formula & space group & method & remark & result \\
\hline
Cr3Sn electrode on a-HfO2 & - & r2SCAN & a learned potential made the glass; this method failed a lab check: effective work function on HfO₂ & effective work function 4.347 eV \\
NaBaHgAs & F-43m & r2SCAN+rVV10 & - & NN Ba–As separation 3.34 angstrom; NN Na–Hg separation 3.34 angstrom \\